First-principles data

At the r2SCAN level, Sc₂Zn₃Ge (space group Pmm2) shows a magnetization of 0.013 T and a spin polarisation at the Fermi level of -2 %.
According to optB86b-vdW, MnRu (space group Imma) has a DOS near E_F (about ±0.2 eV) of 1.067 states/eV per atom, an average v_F of 2.865 10⁵ m/s, a spin polarization near E_F of 30.91 % and a largest on-site spin moment of 3.075 μ_B.
At the r2SCAN+D3(BJ) level, In₆S₂Se₂Te₅ (space group C2/m) shows a lowest zone-centre optic mode frequency (negative when imaginary) of -63.39 1/cm.
At the r2SCAN level, Ti4GeN3 (space group P63/mmc) shows a C_abs/V of a small sphere in water (400–700 nm) of 22 μm²/μm³ and a C_abs/V of a small sphere in water (700–1350 nm) of 3.8 μm²/μm³.
At the r2SCAN level, ZnBeSe₂ (space group P-4m2) shows a longitudinal e_max of 0.12 C/m², a highest longitudinal piezoelectric charge constant d of 1.1 pC/N, a maximum shear piezoelectric response d_shear of 2.2 pC/N, an absolute value of the hydrostatic piezoelectric charge coefficient of 0.0 pC/N, a piezoelectric voltage constant g_33 maximized over crystal orientation of 15.0 mV m/N and a largest squared electromechanical coupling coefficient for thickness vibration of 0.1 %.
At the HSE06 level, neutral Ni_Ti in MgTiNi₄ (space group F-43m) (24-atom host supercell, chemical potentials taken from the elemental phases) (remark: doubtful: it includes the strain energy of another functional's geometry) shows an E_form of 2.12 eV.
According to r2SCAN, SnSi₅ (space group I-4m2) has an effective mass of electrons of 0.28 m_0.
According to r2SCAN shifted to the HSE06 gap, Na₂LiOCl (space group P4/mmm) has a n(0) of 1.62, an electronic contribution to the dielectric constant of 2.63, a real refractive index (589 nm) of 1.65, an optical birefringence (λ → ∞) of 0.023, a Δn at 589 nm of 0.027 and an Abbe number of 33.